DFT results

According to r²SCAN+rVV10, GdFe(CN)<sub>6</sub>·4H<sub>2</sub>O (Cmcm, #63) has a modulus of rigidity of 12.0 GPa, an elastic modulus (E) of 32.6 GPa, a Poisson coefficient of 0.36, a ρ<sub>calc</sub> of 2.35 g cm⁻³, a hydrostatic bulk modulus of 37.1 GPa and a Ranganathan–Ostoja-Starzewski anisotropy index of 0.59. At the r²SCAN+rVV10 level, C<sub>6</sub>H<sub>12</sub>CuN<sub>4</sub>OS<sub>2</sub> (Cc, #9) shows a theoretical minimum direct band gap of 1.93 eV. At the r²SCAN+rVV10 level, GeW<sub>2</sub>S<sub>6</sub> (P-6m2, #187) shows a net magnetic moment μ of 0.00 μ_B/atom. According to r²SCAN, Ti4NbRu3 (Pmmm) has a real part of the dielectric function at 633 nm of 5.7 and an imaginary part of the relative permittivity at 633 nm of 34. At the GGA-PBEsol level, Cs<sub>3</sub>KLi<sub>2</sub>P<sub>2</sub> (Pm, #6) ([001]–[010] shear strain: +2.25%) (remark: doubtful) shows a mean high-frequency relative permittivity of 6.476 and a long-wavelength refractive index n<sub>∞</sub> averaged over polarisation directions of 2.545. At the r²SCAN level, Zr<sub>3</sub>GeC<sub>2</sub> (P6<sub>3</sub>/mmc, #194) shows a nearest-neighbour bond length d(Zr–C) of 2.28 angstrom and a nearest-neighbour bond length d(Zr–Ge) of 2.89 angstrom. According to r²SCAN+rVV10 shifted to the HSE06 gap, RbIn<sub>3</sub>S<sub>5</sub> (P2/m, #10) has a theoretical excess of the optical onset over the energy gap of 0.54 eV, a direct-transition absorption onset at α = 10 × 10⁴ cm⁻¹ of 3.61 eV, a linear absorption coefficient (direct transitions, 589 nm) of 0.00 per μm and a theoretical maximum power conversion efficiency of a 0.5 μm thick solar cell from direct absorption of 9.2 %. According to HSE06 + SOC, electrons in Mg2SiO4 (Cmc21) has a (PF/τ)_max (300 K) of 2.6 ×10¹⁰ W/(m K² s), a (PF/τ)_max (600 K) of 7.2 ×10¹⁰ W/(m K² s) and a (PF/τ)_max (900 K) of 13 ×10¹⁰ W/(m K² s).